{"compound": "Nb6VW", "space_group": "Amm2", "method": "DFT (r2SCAN)", "electric field gradient V_zz at V [×10²¹ V/m²]": 0.22, "V-site field-gradient asymmetry parameter": 0.54, "V quadrupolar coupling constant C_Q (absolute value) [MHz]": 0.274, "highest V NQR frequency [MHz]": 0.057, "electric field gradient V_zz at W [×10²¹ V/m²]": -2.97, "W-site field-gradient asymmetry parameter": 0.03}